MACE-MPA-0 (machine-learned potential) predicts that Cd5SSe4 [I4/mmm, #139] has a conventional cell volume of 462.9 Å³ and a number of formula units Z of 2.

LDA predicts that MnFe2Ge3 [Cmmm] has a conventional cell volume of 164.4 Å³, a number of formula units Z of 2 and a volume per atom of 13.70 Å³.

SevenNet-l3i5 (machine-learned potential) predicts that V2Co5Ni [I4/mmm] has a conventional cell volume (16 atoms) of 174.2 Å³.

r2SCAN+rVV10 gives HgBr (mercurous bromide) [I4/mmm, #139] a conventional cell volume (8 atoms) of 238.9 Å³.

HSE06 predicts that Ba3PdV4(PO4)8 [P1, #1] has a conventional cell volume of 671.0 Å³ and a number of formula units Z of 1.

r2SCAN gives HfRuP [Pnma, #62] a conventional cell volume (12 atoms) of 179.0 Å³.

WC gives Cd2HgZnS4 [P1, #1] a conventional cell volume of 370.8 Å³ and a number of formula units Z of 2.

r2SCAN gives CoV2S4 [C2/m, #12] a conventional cell volume of 226.7 Å³, a number of atoms in the cell of 14 and a volume per atom of 16.19 Å³.

rVV10 predicts that B2NP [Imm2] has a conventional cell volume of 413.4 Å³ and a number of formula units Z of 8.

PET-OMat-S (machine-learned potential) gives SrCaRu2O6 [Fm-3m] a conventional cell volume of 490.3 Å³ and a number of atoms in the cell of 40.

rev-vdW-DF2 predicts that perovskite magnesium metagermanate [Pnma, #62] has a conventional cell volume (Z = 4) of 187.5 Å³ and a volume per atom of 9.373 Å³.

r2SCAN predicts that InGeP [P63mc, #186] (remark: doubtful) has a conventional cell volume of 133.5 Å³ and a number of formula units Z of 2.

r2SCAN+rVV10 predicts that Ba2SnS4 [Ama2] has a conventional cell volume (Z = 4) of 838.3 Å³ and a volume per atom of 29.94 Å³.

r2SCAN+rVV10 gives BaSi3P4Se [I212121] a conventional cell volume of 785.5 Å³ and a number of formula units Z of 4.

r2SCAN gives Ca2PdO4 [Fd-3m, #227] a conventional cell volume (56 atoms) of 800.7 Å³ and a volume per atom of 14.30 Å³.

PET-MAD-S 1.6 (machine-learned potential) gives SrMoO4 (strontium molybdate) [I41/amd, #141] a conventional cell volume of 402.4 Å³, a number of atoms in the cell of 24 and a volume per atom of 16.77 Å³.